First-principles data

Ag5As (Cm) by r²SCAN => energy above hull 73 meV/atom, cohesive energy 2.80 eV/atom, states at Fermi level 0.25 per eV per atom, unenhanced Sommerfeld coefficient 3.60 mJ/(mol K²), density 9.65 g/cm³
MgRh2Al2 (P4/mbm) by r²SCAN => energy above hull 69 meV/atom, cohesive energy 4.82 eV/atom, states at Fermi level 0.29 per eV per atom, unenhanced Sommerfeld coefficient 3.40 mJ/(mol K²), density 6.40 g/cm³